Computed values

PBEsol, at 300 K with vibrations, on the crystal relaxed again in that predicts that orthorhombic CaZrO₃ has a unit cell volume (Z = 4) of 257.4 Å³. HSE06 predicts that orthorhombic AgGaS₂ (#31) has a unit cell volume of 176.4 Å³ and a number of atoms in the cell of 8. vdW-DF-cx gives trigonal NiS₂ (#164) a unit cell volume of 44.39 Å³, a number of atoms in the cell of 3 and a volume per atom of 14.80 Å³. r²SCAN+rVV10 gives tetragonal AgInGeS₄ (#82) a unit cell volume (Z = 2) of 338.2 Å³.